Computed values

Q: What does r2SCAN give for FeCoNiIr in Pmmm?
A: The 3d orbital population per Fe atom (occupied states) is 6.6, the Fe 3d-band center vs. EF (occupied states) is -3.28 eV, the 3d orbital population per Co atom (occupied states) is 7.7, the Co 3d-band center vs. EF (occupied states) is -2.70 eV, the 3d orbital population per Ni atom (occupied states) is 8.8 and the Ni 3d-band center vs. EF (occupied states) is -2.03 eV.

Task: estimate the r2SCAN result for K3Pb2PaO6 in P-3m1.
Answer: 3p orbital population per K atom (occupied states) 6.0, normalized first moment of the occupied K 3p projected density of states about the VBM -12.43 eV, 6s orbital population per Pb atom (occupied states) 1.6, normalized first moment of the occupied Pb 6s projected density of states about the VBM -6.01 eV, 6p orbital population per Pb atom (occupied states) 1.3 and normalized first moment of the occupied Pb 6p projected density of states about the VBM -2.11 eV

Q: What does r²SCAN+rVV10 give for Ba3PbI2 in C2/c?
A: The 5p orbital population per I atom (occupied states) is 5.7 and the I 5p-band center vs. EF (occupied states) is -4.93 eV.

Task: estimate the r²SCAN+rVV10 result for Bi(HSeO3)(SeO3) in Cc.
Answer: 4p orbital population per Se atom (occupied states) 2.1, normalized first moment of the occupied Se 4p projected density of states about the VBM -4.62 eV, 2p orbital population per O atom (occupied states) 4.9 and normalized first moment of the occupied O 2p projected density of states about the VBM -2.61 eV

Task: estimate the r2SCAN result for Na2DyMoO4(PO4) in Ibca.
Answer: 2p orbital population per O atom (occupied states) 4.9 and normalized first moment of the occupied O 2p projected density of states about the VBM -1.85 eV

Q: What does r2SCAN give for FeRhPt2 in Cmmm?
A: The 3d orbital population per Fe atom (occupied states) is 6.4, the Fe 3d-band center vs. EF (occupied states) is -3.73 eV, the 4d orbital population per Rh atom (occupied states) is 8.3, the Rh 4d-band center vs. EF (occupied states) is -2.86 eV, the 5d orbital population per Pt atom (occupied states) is 8.9 and the Pt 5d-band center vs. EF (occupied states) is -3.82 eV.

Q: What does r2SCAN give for Mg2NiIr3Ge4 in P-4m2?
A: The 3d orbital population per Ni atom (occupied states) is 8.9, the Ni 3d-band center vs. EF (occupied states) is -2.29 eV, the 5d orbital population per Ir atom (occupied states) is 8.2, the Ir 5d-band center vs. EF (occupied states) is -3.51 eV, the 4s orbital population per Ge atom (occupied states) is 1.4 and the Ge 4s-band center vs. EF (occupied states) is -9.92 eV.

Q: What does r²SCAN+U give for Zr11VO24 in Pmm2?
A: The 4d orbital population per Zr atom (occupied states) is 1.7, the normalized first moment of the occupied Zr 4d projected density of states about the VBM is -4.54 eV, the 3d orbital population per V atom (occupied states) is 2.9, the normalized first moment of the occupied V 3d projected density of states about the VBM is -3.38 eV, the 2p orbital population per O atom (occupied states) is 4.9 and the normalized first moment of the occupied O 2p projected density of states about the VBM is -3.56 eV.

Q: What does r2SCAN give for Bi3AuO6 in Cmc21?
A: The 6s orbital population per Bi atom (occupied states) is 1.8, the normalized first moment of the occupied Bi 6s projected density of states about the VBM is -8.70 eV, the 6p orbital population per Bi atom (occupied states) is 1.4, the normalized first moment of the occupied Bi 6p projected density of states about the VBM is -3.77 eV, the 5d orbital population per Au atom (occupied states) is 8.8 and the normalized first moment of the occupied Au 5d projected density of states about the VBM is -4.27 eV.

Task: estimate the r2SCAN result for Ca2Pt3Zn in R-3m.
Answer: 5d orbital population per Pt atom (occupied states) 9.3, Pt 5d-band center vs. EF (occupied states) -3.27 eV, 3d orbital population per Zn atom (occupied states) 10 and Zn 3d-band center vs. EF (occupied states) -7.41 eV

Task: estimate the r2SCAN result for ScIr6Ga5 in Cmmm.
Answer: 3d orbital population per Sc atom (occupied states) 1.9, Sc 3d-band center vs. EF (occupied states) -3.90 eV, 5d orbital population per Ir atom (occupied states) 8.1, Ir 5d-band center vs. EF (occupied states) -3.76 eV, 4s orbital population per Ga atom (occupied states) 1.0 and Ga 4s-band center vs. EF (occupied states) -8.83 eV

Task: estimate the r²SCAN+U result for Sr4Fe4O11 in Cmmm.
Answer: 3d orbital population per Fe atom (occupied states) 5.7, normalized first moment of the occupied Fe 3d projected density of states about the VBM -5.74 eV, 2p orbital population per O atom (occupied states) 5.2 and normalized first moment of the occupied O 2p projected density of states about the VBM -2.53 eV